Calculated properties

* P42/mnm CrO2(100) on P-3m1 Hf2N2S(01-11): r2SCAN+rVV10 (remark: this method failed a lab check: work of separation) work of separation 1.22 J/m²
* Fm-3m PbF2(111) on R-3m Sb2Te2Se(0001), fit 2: r2SCAN+rVV10 work of separation 0.261 J/m², shortest distance across 3.22 Å, interface dipole 0.174 eV
* Pm-3n Mo3Si(110) on Pnma NiSi(001): r2SCAN+rVV10 work of separation 4.57 J/m², shortest distance across 2.37 Å, contact potential -0.785 eV
* Fm-3m MgO(100) on P63/m Si3N4(10-10): r2SCAN+rVV10 work of separation 2.19 J/m², shortest distance across 1.67 Å, interface dipole -3.88 eV